* Pd-Pt-Ag compound Pd₂PtAg (Cmmm, no. 65): PBEsol + spin-orbit coupling temperature coefficient of resistance (TCR) at 300 K 0.35 % per K, volume resistivity at 77 K 1.7 μΩ-cm, 300 K resistivity of a 8 nm line along the most conductive of the three axes 12 μΩ-cm, 300 K current-weighted mean free path of conduction electrons 8.8 nm, Drude lifetime τ_D at T = 300 K 16 fs, Wiedemann–Franz electronic thermal conductivity at 300 K 76 W m⁻¹ K⁻¹
* Sr-Cu-Sn compound SrCuSn₂ (Cmcm, no. 63): PBEsol + spin-orbit coupling temperature coefficient of resistance (TCR) at 300 K 0.34 % per K, volume resistivity at 77 K 6.4 μΩ-cm, 300 K resistivity of a 8 nm line along the most conductive of the three axes 39 μΩ-cm, 300 K current-weighted mean free path of conduction electrons 7.8 nm, Drude lifetime τ_D at T = 300 K 8.7 fs, Wiedemann–Franz electronic thermal conductivity at 300 K 25 W m⁻¹ K⁻¹
* Ca-Ga-Sn compound CaGaSn (P6₃/mmc, no. 194): PBEsol + spin-orbit coupling temperature coefficient of resistance (TCR) at 300 K 0.35 % per K, volume resistivity at 77 K 7.6 μΩ-cm, 300 K resistivity of a 8 nm line along the most conductive of the three axes 93 μΩ-cm, 300 K current-weighted mean free path of conduction electrons 16 nm, Drude lifetime τ_D at T = 300 K 29 fs, Wiedemann–Franz electronic thermal conductivity at 300 K 17 W m⁻¹ K⁻¹
* La-Sn compound LaSn₂ (Cmmm, no. 65): DFT-r2SCAN temperature coefficient of resistance (TCR) at 300 K 0.34 % per K, volume resistivity at 77 K 8.2 μΩ-cm, 300 K resistivity of a 8 nm line along the most conductive of the three axes 46 μΩ-cm, 300 K current-weighted mean free path of conduction electrons 5.4 nm, Drude lifetime τ_D at T = 300 K 7.4 fs, Wiedemann–Franz electronic thermal conductivity at 300 K 19 W m⁻¹ K⁻¹
* TiTaC2 (P4/mmm): DFT-r2SCAN temperature coefficient of resistance (TCR) at 300 K 0.46 % per K, volume resistivity at 77 K 1.4 μΩ-cm, 300 K resistivity of a 8 nm line along the most conductive of the three axes 19 μΩ-cm, 300 K current-weighted mean free path of conduction electrons 6.6 nm, Drude lifetime τ_D at T = 300 K 8.0 fs, Wiedemann–Franz electronic thermal conductivity at 300 K 49 W m⁻¹ K⁻¹
* dimolybdenum carbide (P3̄1m, no. 162): DFT-r2SCAN temperature coefficient of resistance (TCR) at 300 K 0.39 % per K, volume resistivity at 77 K 6.6 μΩ-cm, 300 K resistivity of a 8 nm line along the most conductive of the three axes 59 μΩ-cm, 300 K current-weighted mean free path of conduction electrons 2.3 nm, Drude lifetime τ_D at T = 300 K 4.6 fs, Wiedemann–Franz electronic thermal conductivity at 300 K 15 W m⁻¹ K⁻¹
* NiCu2Zn (P4/mmm): DFT-r2SCAN temperature coefficient of resistance (TCR) at 300 K 0.36 % per K, volume resistivity at 77 K 0.59 μΩ-cm, 300 K resistivity of a 8 nm line along the most conductive of the three axes 16 μΩ-cm, 300 K current-weighted mean free path of conduction electrons 30 nm, Drude lifetime τ_D at T = 300 K 34 fs, Wiedemann–Franz electronic thermal conductivity at 300 K 180 W m⁻¹ K⁻¹
* PtAg7 (Fm-3m): DFT-r2SCAN temperature coefficient of resistance (TCR) at 300 K 0.35 % per K, volume resistivity at 77 K 0.50 μΩ-cm, 300 K resistivity of a 8 nm line along the most conductive of the three axes 21 μΩ-cm, 300 K current-weighted mean free path of conduction electrons 57 nm, Drude lifetime τ_D at T = 300 K 46 fs, Wiedemann–Franz electronic thermal conductivity at 300 K 280 W m⁻¹ K⁻¹
* platinum lead silicide Pt₅PbSi (P4/mmm, no. 123): DFT-r2SCAN temperature coefficient of resistance (TCR) at 300 K 0.35 % per K, volume resistivity at 77 K 4.8 μΩ-cm, 300 K resistivity of a 8 nm line along the most conductive of the three axes 37 μΩ-cm, 300 K current-weighted mean free path of conduction electrons 18 nm, Drude lifetime τ_D at T = 300 K 26 fs, Wiedemann–Franz electronic thermal conductivity at 300 K 32 W m⁻¹ K⁻¹
* LaCoSi3 (I4mm): DFT-r2SCAN temperature coefficient of resistance (TCR) at 300 K 0.40 % per K, volume resistivity at 77 K 2.8 μΩ-cm, 300 K resistivity of a 8 nm line along the most conductive of the three axes 44 μΩ-cm, 300 K current-weighted mean free path of conduction electrons 7.0 nm, Drude lifetime τ_D at T = 300 K 12 fs, Wiedemann–Franz electronic thermal conductivity at 300 K 26 W m⁻¹ K⁻¹
* calcium platinum germanide Ca₂PtGe₃ (P6/mmm, no. 191): DFT-r2SCAN temperature coefficient of resistance (TCR) at 300 K 0.36 % per K, volume resistivity at 77 K 6.0 μΩ-cm, 300 K resistivity of a 8 nm line along the most conductive of the three axes 43 μΩ-cm, 300 K current-weighted mean free path of conduction electrons 10 nm, Drude lifetime τ_D at T = 300 K 13 fs, Wiedemann–Franz electronic thermal conductivity at 300 K 22 W m⁻¹ K⁻¹
* zirconium gallium carbide Zr₁₀Ga₆C (P3̄1m, no. 162): DFT-r2SCAN temperature coefficient of resistance (TCR) at 300 K 0.36 % per K, volume resistivity at 77 K 24 μΩ-cm, 300 K resistivity of a 8 nm line along the most conductive of the three axes 85 μΩ-cm, 300 K current-weighted mean free path of conduction electrons 2.1 nm, Drude lifetime τ_D at T = 300 K 6.4 fs, Wiedemann–Franz electronic thermal conductivity at 300 K 5.2 W m⁻¹ K⁻¹